Simulation summary

Within MACE-MPA-0 (machine-learned potential), ordered Al0.8Ga0.2As0.6Sb0.4 (R3m) is found to have a unit cell volume (hexagonal axes, 30 atoms) of 775.2 Å³. Within SevenNet-l3i5 (machine-learned potential), karrooite (MgTi2O5) (Cmcm) is found to have a unit cell volume of 374.0 Å³ and a number of formula units Z of 4. MoNbN2 (P4/mmm) was studied in rev-vdW-DF2, where its unit cell volume equals 42.05 Å³ and its number of formula units Z equals 1. SrMgAuGa2 (Imm2) was studied in r²SCAN, where its unit cell volume (Z = 2) equals 220.9 Å³ and its volume per atom equals 22.09 Å³. Within PBE, SiSn (P6_3mc) is found to have a unit cell volume of 337.8 Å³ and a number of formula units Z of 6. Zn2SiO4 (Pc) was studied in r²SCAN, where its unit cell volume equals 172.2 Å³ and its number of formula units Z equals 2. Within r²SCAN, Ba2AgTaO5 (R3) is found to have a unit cell volume (hexagonal axes) of 1408 Å³ and a number of atoms in the cell of 81. Within PBEsol, PbSeS (P2/m) is found to have a unit cell volume (Z = 2) of 173.1 Å³. Within r²SCAN, CoPd4Zn (P4/mmm) (remark: doubtful: the cell isn't fully relaxed) is found to have a unit cell volume of 84.51 Å³ and a number of formula units Z of 1. Within r²SCAN, Bi2RuO6 (P4_2/mnm) is found to have a unit cell volume of 249.1 Å³ and a number of formula units Z of 2. Within r²SCAN, Tb4Pt3Zn (Pm) is found to have a unit cell volume of 179.2 Å³ and a number of formula units Z of 1. Within r²SCAN+rVV10, La2Ga2I (P63/mmc) is found to have a unit cell volume of 279.4 Å³, a number of formula units Z of 2 and a volume per atom of 27.94 Å³. PtPo2 (P-3m1) was studied in r²SCAN+rVV10, where its unit cell volume (3 atoms) equals 82.86 Å³ and its volume per atom equals 27.62 Å³. Within MACE-MPA-0 (machine-learned potential), GeZr2TiO8 (Cmm2) is found to have a unit cell volume (24 atoms) of 281.0 Å³. B19′ NiTi was studied in HSE06, where its unit cell volume equals 53.71 Å³ and its number of atoms in the cell equals 4. Within optB88-vdW, antiperovskite Ca3SnO (Pm-3m) is found to have a unit cell volume (5 atoms) of 111.0 Å³. SrRu2Te5 (P2_1/c) was studied in r²SCAN, where its unit cell volume equals 2162 Å³, its number of formula units Z equals 10 and its volume per atom equals 27.03 Å³. PbAt2 (R-3m) was studied in r²SCAN+rVV10, where its unit cell volume (hexagonal axes) equals 803.1 Å³ and its number of formula units Z equals 6. Si7Ge2Sn5 (R3m) was studied in GFN1-xTB (tight binding), where its unit cell volume (hexagonal axes, 42 atoms) equals 1089 Å³. Within r²SCAN+rVV10, AgAuBr4 (I4/mcm) is found to have a unit cell volume of 647.0 Å³ and a number of atoms in the cell of 24. Within GAM, LaCa4Mg (P4/mmm) is found to have a unit cell volume (6 atoms) of 229.2 Å³ and a volume per atom of 38.20 Å³. Within r²SCAN, Pt2NiGa (I4/mmm) is found to have a unit cell volume of 110.4 Å³, a number of formula units Z of 2 and a volume per atom of 13.80 Å³. Within SG4, Cs2TaOBr5 (I4mm) is found to have a unit cell volume (18 atoms) of 621.9 Å³. Within optPBE-vdW, CaRh2Sn2 (Fmmm) is found to have a unit cell volume (Z = 4) of 446.2 Å³.